DFT results

crystal, space group, case, theory, κL along a in a single 100 nm grain [W m-1 K-1], κL ∥ b (within one 100 nm grain) [W m-1 K-1], phonon thermal conductivity in the c direction inside one 100 nm grain [W m-1 K-1]
BaSr2Bi2, P-3m1, at 600 K, r2SCAN+rVV10, 0.57, 0.57, 0.69
BaZnSi3O8, "P-1, triclinic", for T = 300 K, r2SCAN, 1.2, 1.9, 1.2
triclinic La2W2O9, -, for T = 600 K, r2SCAN, 1.3, 1.1, 1.2
CsNaHfO3, "Cmcm, orthorhombic", for T = 600 K, r2SCAN, 1.5, 1.0, 2.8